Calculated properties

GaBSi4As2 (I-4) by PET-MAD-S 1.6 (machine-learned potential) -> unit cell volume (Z = 2) 300.0 Å³, volume per atom 18.75 Å³
Cs4Ca3F10 (I4/mmm, no. 139) by r²SCAN -> unit cell volume (Z = 2) 669.1 Å³
Ba5SrS6 (C2/m, no. 12) by PBEsol -> unit cell volume 741.1 Å³, number of atoms in the cell 24
CaPtTe (I41md, no. 109) by r²SCAN -> unit cell volume (Z = 4) 299.7 Å³
alpha-Ta5Si3 (I4/mcm) by MACE-MPA-0 (a learned potential that was trained on PBE), at its own relaxed structure and not DFT's -> unit cell volume 504.6 Å³, number of formula units Z 4
kotulskite (palladium monotelluride) by r²SCAN+rVV10 -> unit cell volume 85.96 Å³, number of atoms in the cell 4
TiTe2 (P63mc) by rev-vdW-DF2 -> unit cell volume (Z = 2) 162.1 Å³
Ag2CdGeTeSe3 (Cm, no. 8) by MS0 -> unit cell volume 442.3 Å³, number of formula units Z 2
CsCl-type TlBr (Pm-3m) by r²SCAN+rVV10 -> unit cell volume 61.46 Å³, number of formula units Z 1, volume per atom 30.73 Å³
C40 TaSi2 (P6422) by HISS+SOC -> unit cell volume (9 atoms) 127.9 Å³, volume per atom 14.21 Å³
Na2CuAsS4 (I-42m, no. 121) by HSE06 -> unit cell volume (16 atoms) 370.3 Å³
BaSe2Te (P-421m, no. 113) by PBEsol -> unit cell volume (8 atoms) 223.9 Å³
Cu3FeSi4 (R3, no. 146) by PBE -> unit cell volume (hexagonal axes, 24 atoms) 299.4 Å³
Ni4Sb3Te3 (Pm) by r²SCAN -> unit cell volume 216.8 Å³, number of atoms in the cell 10, volume per atom 21.68 Å³
2H-YCuO2 (P63/mmc) by WC -> unit cell volume 120.7 Å³, number of formula units Z 2, volume per atom 15.09 Å³
YBiSe3 (Pnma, no. 62) by HSE06+D3 -> unit cell volume 550.8 Å³, number of atoms in the cell 20
carbon ditelluride (P42/mnm, no. 136) by rVV10 -> unit cell volume (Z = 2) 210.1 Å³
SrCd2Al3 (P6/mmm, no. 191) by optB88-vdW -> unit cell volume (Z = 1) 140.1 Å³
KNaBaMgI6 (Cc) by r²SCAN -> unit cell volume 1780 Å³, number of formula units Z 4, volume per atom 44.51 Å³
Sr2SnO4 (P42/ncm) by r²SCAN -> unit cell volume (Z = 4) 416.6 Å³
BaPdAl2O5 (P21/c) by r²SCAN -> unit cell volume 557.3 Å³, number of atoms in the cell 36, volume per atom 15.48 Å³
PtSe (P63/mmc) by PBEsol -> unit cell volume 73.31 Å³, number of formula units Z 2, volume per atom 18.33 Å³
RbTlAu2I4 (I222) by LDA -> unit cell volume 552.7 Å³, number of formula units Z 2
Ni2CoMoO6 (C2/m) by r²SCAN+U -> unit cell volume 437.6 Å³, number of formula units Z 4, volume per atom 10.94 Å³